Computed values

formula; space group; theory; remark; result
C₈H₆BrN₃O₂; P-1; r2SCAN+D3(BJ); -; conventional cell volume (Z = 2) 427.5 Å³
Pd₅Ni; P4/nmm; DFT-r2SCAN; -; conventional cell volume (Z = 2) 171.1 Å³
CuCsPo; P4/nmm; r2SCAN+D3(BJ)-ATM; -; "conventional cell volume 202.1 Å³; number of atoms in the cell 6"
BaAs₂; C2/c; DFT-PBEsol; -; "conventional cell volume 330.1 Å³; number of formula units Z 4"
W3Zr5Si6Ge2; Pmm2; DFT-PBEsol; -; "conventional cell volume 268.4 Å³; number of atoms in the cell 16"
Al₂Ni₂ScLa; P-3m1; MACE-MPA-0 (machine-learned potential); -; "conventional cell volume (Z = 1) 115.3 Å³; volume per atom 19.22 Å³"
hafnium(IV) silicate; I4₁md; DFT-PBE; -; "conventional cell volume 247.2 Å³; number of formula units Z 4; volume per atom 10.30 Å³"
C₁₄H₁₄Cl₂N₂O₄; P2₁; r2SCAN+rVV10; -; "conventional cell volume 733.7 Å³; number of atoms in the cell 72"
Cu₂Li₃Zr₃; P-62m; HSEsol; -; "conventional cell volume (Z = 1) 145.5 Å³; volume per atom 18.19 Å³"
Fe₄LaSi₂; P4₂/mnm; DFT-r2SCAN; -; "conventional cell volume 215.7 Å³; number of atoms in the cell 14"
orthorhombic BiSbSe₃; -; r2SCAN+rVV10; -; "conventional cell volume 561.2 Å³; number of atoms in the cell 20"
LiI; Fm-3m; CHGNet 0.3.0+D3(BJ) (machine-learned potential); -; "conventional cell volume 198.4 Å³; number of atoms in the cell 8"
Al3InO6; R3; DFT-PBE; -; "conventional cell volume (hexagonal axes, 30 atoms) 292.1 Å³; volume per atom 9.736 Å³"
Li₈P₂S; Immm; DFT-r2SCAN; -; conventional cell volume (22 atoms) 306.7 Å³
Nb₃TeBr₇; P3m1; r2SCAN+D3(BJ); -; conventional cell volume (Z = 1) 299.4 Å³
HfY₂N₃; I4/mmm; DFT-HSE06; -; "conventional cell volume 160.4 Å³; number of atoms in the cell 12"
OsCsC₃O₃Cl₃; P2₁/c; DFT-r2SCAN; -; "conventional cell volume 1047 Å³; number of formula units Z 4; volume per atom 23.79 Å³"
NbTaZnO₆; P1; DFT-r2SCAN; -; "conventional cell volume 117.1 Å³; number of formula units Z 1"
Ga₂In₂Mg₄SrBa; Amm2; DFT (LDA); -; "conventional cell volume (20 atoms) 504.1 Å³; volume per atom 25.20 Å³"
ScPSe₂S₂; P-1; r2SCAN+rVV10; -; conventional cell volume (12 atoms) 287.5 Å³
PtCr₅; Cmmm; DFT-PBEsol; doubtful; "conventional cell volume 147.0 Å³; number of atoms in the cell 12"
TiW4; I4/m; HISS; -; conventional cell volume (10 atoms) 156.8 Å³
In₈Ni₂BaO₁₅; Cmc2₁; r2SCAN+U; -; conventional cell volume (104 atoms) 1354 Å³
MgZr2N3; P-3m1; DFT-r2SCAN; -; conventional cell volume (Z = 1) 69.90 Å³
MoSi2-type PdZr₂; I4/mmm; DFT-PBEsol; doubtful: the cell isn't fully relaxed; conventional cell volume (6 atoms) 116.2 Å³
NiLu; Pnma; DFT-r2SCAN; -; conventional cell volume (8 atoms) 147.3 Å³
AcTiSi3; P63/mmc; DFT-r2SCAN; -; conventional cell volume (10 atoms) 203.6 Å³
GaIn₄N₄As; I-4m2; MACE-MPA-0 (machine-learned potential); -; "conventional cell volume 343.8 Å³; number of formula units Z 2"
V₂HfBaO₈; P-3m1; BEEF-vdW; -; "conventional cell volume 206.6 Å³; number of atoms in the cell 12"
Sr2TiPbO6; Fm-3m; MACE-MPA-0 (machine-learned potential); -; "conventional cell volume 555.6 Å³; number of atoms in the cell 40"
hydrogen bromide phase III; -; PET-OMAD-S+D3(BJ) (machine-learned potential); -; "conventional cell volume 156.2 Å³; number of formula units Z 4; volume per atom 19.53 Å³"
delta-Al₃Pd₂; P-3m1; DFT-PBEsol; -; "conventional cell volume (5 atoms) 78.90 Å³; volume per atom 15.78 Å³"